We ran DFT-r2SCAN on breathing pyrochlore Cr4InLiS8 and found that its volume of the unit cell is 1057 Å³ and its number of formula units Z is 4. We ran DFT-r2SCAN on antifluorite Na2Te and found that its volume of the unit cell is 385.7 Å³ and its number of atoms in the cell is 12. We ran PET-MAD-S 1.6 (machine-learned potential) on defect chalcopyrite Ga2MgSe4 and found that its volume of the unit cell is 358.4 Å³ and its number of formula units Z is 2. We ran r²SCAN+U on NiFeO3 (R-3) and found that its volume of the unit cell (hexagonal axes, 30 atoms) is 292.2 Å³. When Os3As2 (P-3m1) is calculated with DFT-PBEsol, the volume of the unit cell is 76.36 Å³, the number of atoms in the cell is 5 and the volume per atom is 15.27 Å³. We ran DFT-r2SCAN on rhombohedral Al3Ga3O8 (R3m, rhombohedral) and found that its volume of the unit cell (hexagonal axes) is 919.8 Å³ and its number of formula units Z is 6. When cubic Co13Sn3 (Pm-3m, cubic) is calculated with DFT-r2SCAN, the volume of the unit cell (16 atoms) is 201.3 Å³. We ran DFT-r2SCAN on Mn2Cu (Fddd) and found that its volume of the unit cell (24 atoms) is 323.3 Å³. We ran DFT-r2SCAN on cubic Ca6FNSn2 (Fm-3m, cubic) and found that its volume of the unit cell is 935.6 Å³ and its number of formula units Z is 4. When CaPbNb2O6 (P4/mmm) is calculated with PET-OMat-S (machine-learned potential), the volume of the unit cell (10 atoms) is 135.8 Å³ and the volume per atom is 13.58 Å³. We ran DFT-r2SCAN on monoclinic Cu2LiO3 (Cc, monoclinic) and found that its volume of the unit cell (Z = 4) is 225.8 Å³. When Nb2FeB2 (P4/mbm) is calculated with DFT-r2SCAN, the volume of the unit cell (10 atoms) is 114.3 Å³. We ran r²SCAN+rVV10 on rhombohedral AsClSr2 (R-3m, rhombohedral) and found that its volume of the unit cell (hexagonal axes) is 367.4 Å³ and its number of formula units Z is 3. When PdNiAuIn2 (P3m1) is calculated with DFT-PBEsol, the volume of the unit cell is 178.5 Å³ and the number of formula units Z is 2. When tetragonal BaGa3Zn (I-4m2, tetragonal) is calculated with r²SCAN+D4+SOC, the volume of the unit cell (10 atoms) is 217.0 Å³. When rhombohedral AlCrIn2O6 (R3, rhombohedral) is calculated with DFT (LDA), the volume of the unit cell (hexagonal axes) is 306.1 Å³, the number of atoms in the cell is 30 and the volume per atom is 10.20 Å³. When hexagonal O6RbScSe2 (P63mc, hexagonal) is calculated with DFT-r2SCAN, the volume of the unit cell is 335.6 Å³, the number of atoms in the cell is 20 and the volume per atom is 16.78 Å³. When cubic Ag4Br3Cl (Pm-3m, cubic) is calculated with DFT-PBEsol, the volume of the unit cell is 177.7 Å³, the number of formula units Z is 1 and the volume per atom is 22.21 Å³. We ran DFT (LDA) on cubic AlB3P4 (P-43m, cubic) and found that its volume of the unit cell is 107.3 Å³ and its number of atoms in the cell is 8. We ran DFT-r2SCAN on tetragonal AgIn2Y (I4/mmm, tetragonal) and found that its volume of the unit cell is 367.8 Å³ and its number of formula units Z is 4. When HfSn2GeO8 (Immm) is calculated with DFT-PBEsol, the volume of the unit cell is 278.2 Å³ and the number of formula units Z is 2. When LiLuO2 (R-3m) is calculated with DFT-r2SCAN, the volume of the unit cell (hexagonal axes, Z = 3) is 139.2 Å³ and the volume per atom is 11.60 Å³. When tetragonal CdF6InLi (P42nm, tetragonal) is calculated with DFT-r2SCAN, the volume of the unit cell is 238.3 Å³, the number of atoms in the cell is 18 and the volume per atom is 13.24 Å³. When tetragonal CdCuGe2P4 (I-4, tetragonal) is calculated with PET-OMat-S (machine-learned potential), the volume of the unit cell (Z = 2) is 336.2 Å³ and the volume per atom is 21.02 Å³. We ran DFT-r2SCAN on orthorhombic Au2CdS2Se2Si (Fmm2, orthorhombic) and found that its volume of the unit cell is 752.0 Å³ and its number of formula units Z is 4. When hexagonal AsC2SeV4 (P-6m2, hexagonal) is calculated with PET-MAD-S 1.6 (machine-learned potential), the volume of the unit cell is 95.93 Å³ and the number of atoms in the cell is 8. When monoclinic In2Ni3Sn2 (C2/m, monoclinic) is calculated with DFT-PBE, the volume of the unit cell is 261.7 Å³ and the number of atoms in the cell is 14. We ran PET-MAD-S 1.6 (machine-learned potential) on monoclinic CGe2Pb5 (Pm, monoclinic) (remark: doubtful: it relaxed to a cell whose proportions differ from the given one's by over 8%) and found that its volume of the unit cell is 228.5 Å³ and its number of formula units Z is 1. We ran DFT-PBEsol on Y2CoWO6 (R-3) and found that its volume of the unit cell (hexagonal axes) is 341.5 Å³ and its number of atoms in the cell is 30. When orthorhombic S4TiZr (Pmmn, orthorhombic) is calculated with DFT-PBE, the volume of the unit cell is 303.6 Å³, the number of formula units Z is 2 and the volume per atom is 25.30 Å³. When anatase-type O2Sn is calculated with rigid-ion Morse (force field), the volume of the unit cell is 158.7 Å³, the number of atoms in the cell is 12 and the volume per atom is 13.23 Å³. We ran DFT-PBEsol on B20 CoSi and found that its volume of the unit cell is 84.58 Å³ and its number of atoms in the cell is 8.